Computed values

Within r2SCAN+rVV10, KLiBa2Th4CO3F12 [Cmmm] is found to have a unit cell volume (96 atoms) of 1431 Å³.
La2MgZn2 [P4/mbm] was studied in r2SCAN, where its cell volume V (10 atoms) equals 270.1 Å³ and its volume per atom equals 27.01 Å³.
Within revTPSS, TaRu5Al4 [P4/mmm] is found to have a volume of the conventional unit cell (Z = 1) of 137.8 Å³ and a volume per atom of 13.78 Å³.
Y2RhPd [Pmc2_1] was studied in r2SCAN, where its cell volume V (Z = 2) equals 173.1 Å³ and its volume per atom equals 21.64 Å³.